{"compound": "BaBr2F8", "space_group": "I-4", "method": "r2SCAN", "largest Pockels coefficient [pm/V]": 2.59, "largest n3r [pm/V]": 10.2, "largest n3r over the permittivity along the field [pm/V]": 1.13}
{"compound": "YNiSi2 (yttrium nickel silicide)", "space_group": "Cmcm", "method": "r2SCAN", "mean energy of a set of vacancies [eV]": 1.80}
{"compound": "thiospinel Ti2CuS4", "space_group": "Fd-3m", "method": "r2SCAN", "density [g/cm³]": 3.84, "energy above competing phases [meV/atom]": -25, "cohesive energy [eV/atom]": 4.94, "states at Fermi level [per eV per atom]": 0.46}
{"compound": "BaSrBi2O6 (barium strontium bismuth oxide)", "space_group": "P21", "system": "negative charge carriers (e⁻)", "method": "r2SCAN + SOC", "remark": "The undoped crystal's own electrons and holes change the coefficient by 10 μV/K or more up to 10¹⁸ per cm³ at 600 K and up to 10¹⁹ at 900 K, and the second set's often at heavier doping and lower temperature too. Those values hang on the gap, and on giving electrons and holes the same relaxation time. r2SCAN usually makes a gap too narrow. HSE06 gives these bands a gap of 1.00 eV", "highest power factor over relaxation time (with a coefficient of at least 100 microvolt per K, 300 K) [×10¹⁰ W/(m K² s)]": 3.7, "highest power factor over relaxation time (with a coefficient of at least 100 microvolt per K, 600 K) [×10¹⁰ W/(m K² s)]": 20}
{"compound": "In2SnI2Br2", "space_group": "C2/m", "method": "r2SCAN+rVV10", "formation energy [eV per atom]": -0.61}
{"compound": "Rb2U3TcO12 (rubidium uranium technetium oxide)", "space_group": "R-3m", "method": "r2SCAN", "quadrupole coupling size (Tc) [MHz]": 2.75, "highest NQR line (Tc) [MHz]": 0.458}
{"compound": "CsKTiS3 (cesium potassium titanium sulfide)", "space_group": "C2/c", "method": "r2SCAN+rVV10", "electrons per atom (filled shells, Cs 5p)": 6.0, "band centre from the valence band top (filled shells, Cs 5p) [eV]": -7.98, "electrons per atom (filled shells, K 3p)": 6.0, "band centre from the valence band top (filled shells, K 3p) [eV]": -13.29, "electrons per atom (filled shells, Ti 3d)": 2.6, "electrons per atom (filled shells, S 3p)": 4.9}
{"compound": "C18H12Dy2O14", "space_group": "P-1", "method": "r2SCAN+rVV10", "bulk modulus [GPa]": 35}
{"compound": "MnGeO", "space_group": "Cm", "method": "r2SCAN", "nearest neighbours (Mn–O) [Å]": 1.90, "nearest neighbours (Ge–O) [Å]": 1.93, "nearest neighbours (Ge–Ge) [Å]": 2.62}
{"compound": "Sn2Zr2S5Se2Te", "space_group": "P3m1", "system": "(2,2) superlattice", "method": "vdW-DF-cx", "density of states within about 0.4 eV of the Fermi level [states/eV per atom]": 0.182}
{"compound": "AlB2-type MnB2", "space_group": "P6/mmm", "system": "at 300 K", "method": "r2SCAN", "median free path (heat carriers) [nm]": 190, "median speed (heat carriers) [km/s]": 4.8, "median lifetime (heat carriers) [ps]": 40}
{"compound": "Ba5Sb2OSe", "space_group": "P4/mmm", "method": "MACE-MPA-0 (machine-learned potential)", "shear modulus (Hill average) [GPa]": 18.69, "Young's modulus (Hill average) [GPa]": 47.01, "elastic constant C11 [GPa]": 61.55, "elastic constant C12 [GPa]": 16.83, "elastic constant C13 [GPa]": 17.48, "elastic constant C33 [GPa]": 63.94}
{"compound": "SrTiO3(100) on a ScPtSb(100) substrate, lattice match 2", "method": "r2SCAN+rVV10 with HSE06 band edges", "valence offset (film less substrate) [eV]": -3.56, "conduction offset (film less substrate) [eV]": -1.00}
{"compound": "Mn3TeO8", "space_group": "C2/m", "method": "r2SCAN+U+rVV10", "mean electron effective mass [electron masses]": 1.50}
{"compound": "TiPt8Zn2 intermetallic", "space_group": "C2/m", "method": "r2SCAN", "formation energy [eV per atom]": -0.54}
{"compound": "Ba5Bi2OTe", "space_group": "P4/mmm", "method": "r2SCAN + SOC", "remark": "The undoped crystal's own electrons and holes change the coefficient by 10 μV/K or more up to 10¹⁸ per cm³ at 600 K and up to 10¹⁹ at 900 K, and the second set's often at heavier doping and lower temperature too. Those values hang on the gap, and on giving electrons and holes the same relaxation time. r2SCAN usually makes a gap too narrow", "undoped Seebeck coefficient (300 K) [μV/K]": 112, "undoped Seebeck coefficient (600 K) [μV/K]": 73, "undoped Seebeck coefficient (900 K) [μV/K]": 48}
{"compound": "LiYSe2 (lithium yttrium selenide)", "space_group": "R-3m", "method": "r2SCAN", "electronic permittivity": 6.01, "ionic permittivity": 12.7, "refractive index": 2.45, "birefringence": 0.214, "reflectance below the gap": 0.177, "electronic polarisability [Å³ per formula unit]": 13.9}
{"compound": "WAgSbO6", "space_group": "P-31c", "method": "r2SCAN", "nearest neighbours (W–O) [Å]": 1.93, "nearest neighbours (Sb–O) [Å]": 1.99, "nearest neighbours (Ag–O) [Å]": 2.49}
{"compound": "CdMgTeSe", "space_group": "R3m", "system": "H_i", "method": "r2SCAN+rVV10 with HSE06 band edges", "transition level above valence band (+1/-1) [eV]": 0.79, "transition level below conduction band (+1/-1) [eV]": 1.04}
{"compound": "Zn2GeSiN4", "space_group": "I-4", "system": "Li_Zn, 2c (0, 0.5, 0.25)", "method": "r2SCAN with HSE06 band edges", "remark": "further charges may be stable", "unpaired electrons (charge 0)": 1, "unpaired electrons (charge -1)": 0.00}
{"compound": "CrAs2 (chromium arsenide)", "space_group": "C2/m", "method": "PBEsol", "remark": "without LO-TO splitting", "highest zone-center phonon frequency [cm⁻¹]": 362}
{"compound": "SnV4C2Se", "space_group": "P-6m2", "method": "PBEsol", "bulk modulus [GPa]": 176}
{"compound": "wolframite-type NbGaO4", "method": "r2SCAN", "electron Frohlich coupling": 2.41, "electron polaron binding [meV]": 205, "electron polaron mass [m_e]": 2.0, "mean longitudinal polar phonon [meV]": 82}
{"compound": "Sc3Ni4Si4 (scandium nickel silicide)", "space_group": "Immm", "method": "r2SCAN", "mean energy of a set of vacancies [eV]": 1.92}
{"compound": "MgZnO2 (magnesium zinc oxide)", "space_group": "I-42d", "system": "negative charge carriers (e⁻)", "method": "r2SCAN + SOC", "Seebeck coefficient at 900 K (doping 1e+18 per cm³) [μV/K]": -487, "Seebeck coefficient at 900 K (doping 1e+19 per cm³) [μV/K]": -292, "Seebeck coefficient at 900 K (doping 1e+20 per cm³) [μV/K]": -121}
{"compound": "W2Cu intermetallic", "space_group": "P63/mmc", "method": "optB86b-vdW", "density of states within about 0.2 eV of the Fermi level [states/eV per atom]": 0.599}
{"compound": "LaOS(110) on a Pr2O2Se(0001) substrate", "method": "r2SCAN+rVV10 with HSE06 band edges", "remark": "4f levels left out", "valence offset (film less substrate) [eV]": 0.49, "conduction offset (film less substrate) [eV]": 0.00}
{"compound": "SrZrO3 (strontium zirconium oxide)", "space_group": "Pnma", "system": "Zr_Sr, under the most favorable growth conditions for the defect", "method": "r2SCAN with HSE06 band edges", "remark": "further charges may be stable", "formation energy with Fermi level at valence band top (charge +2) [eV]": -7.34, "formation energy with Fermi level at valence band top (charge +1) [eV]": -2.60}
{"compound": "Co2TeO6", "space_group": "P42/mnm", "method": "r2SCAN+U", "vibrational free energy (50 K) [meV/atom]": 85, "vibrational free energy (100 K) [meV/atom]": 84, "vibrational free energy (200 K) [meV/atom]": 79, "vibrational free energy (298 K) [meV/atom]": 68, "vibrational free energy (600 K) [meV/atom]": 3, "vibrational free energy (1000 K) [meV/atom]": -137}
{"compound": "NdSmGeI2", "space_group": "P3m1", "method": "r2SCAN+rVV10 shifted to the HSE06 gap", "refractive index at 589 nm (across c)": 1.91, "refractive index at 589 nm (along c)": 3.22}
{"compound": "HfIrGa intermetallic", "space_group": "Pnma", "method": "r2SCAN", "electrons per atom (filled shells, Hf 5d)": 2.9, "band centre from the Fermi level (filled shells, Hf 5d) [eV]": -3.06, "electrons per atom (filled shells, Ir 5d)": 8.0, "band centre from the Fermi level (filled shells, Ir 5d) [eV]": -3.33, "electrons per atom (filled shells, Ga 4s)": 1.1, "band centre from the Fermi level (filled shells, Ga 4s) [eV]": -7.58}
{"compound": "Mg2AlSi2", "space_group": "P-1", "method": "r2SCAN", "mean Bader charge (Mg) [e]": 1.56, "mean Bader charge (Al) [e]": 1.49, "mean Bader charge (Si) [e]": -2.30}